Simulation summary

monoclinic LuWO4 in No. 13 was studied in r2SCAN+U, where its free path beyond which half of the heat is carried at 300 K by the Boltzmann equation in r2SCAN+U equals 34.2 nm and its share of the heat-carrying phonons' scattering that is by four-phonon collisions at 300 K by the Boltzmann equation in r2SCAN+U equals 4.6 %. Within r2SCAN+U, rhombohedral MnZrO3 in No. 161 is found to have a free path beyond which half of the heat is carried at 300 K by the Boltzmann equation in r2SCAN+U of 47.8 nm, a share of the heat-carrying phonons' scattering that is by four-phonon collisions at 300 K by the Boltzmann equation in r2SCAN+U of 7.2 % and a rise in the lattice thermal conductivity in r2SCAN+U at 300 K with one isotope of each element of 0.35 %.